Simulation summary

r2SCAN with spin–orbit coupling run on MgPdPt2O6 (Cmmm) (remark: The undoped crystal's own electrons and holes change the coefficient by 10 μV/K or more up to 10¹⁹ per cm³ at 900 K, and the second set's often at heavier doping and lower temperature too. Those values hang on the gap, and on giving electrons and holes the same relaxation time. r2SCAN usually makes a gap too narrow. HSE06 gives these bands a gap of 2.18 eV) finished: undoped electrical conductivity over relaxation time along the a axis at 600 K = 0.00028 ×10¹⁸ per Ω m s, undoped electrical conductivity over relaxation time along the a axis at 900 K = 0.0092 ×10¹⁸ per Ω m s, undoped conductivity σ along lattice vector b divided by scattering time τ at 600 K = 0.00034 ×10¹⁸ per Ω m s, undoped conductivity σ along lattice vector b divided by scattering time τ at 900 K = 0.014 ×10¹⁸ per Ω m s, undoped conductivity σ along lattice vector c divided by scattering time τ at 600 K = 0.0026 ×10¹⁸ per Ω m s, undoped conductivity σ along lattice vector c divided by scattering time τ at 900 K = 0.11 ×10¹⁸ per Ω m s
HSE06 with spin–orbit coupling run on Sr4Sn4O11 (Pm) finished: ratio of electrical conductivity to relaxation time at 600 K without doping = 0.0093 ×10¹⁸ per Ω m s, ratio of electrical conductivity to relaxation time at 900 K without doping = 0.13 ×10¹⁸ per Ω m s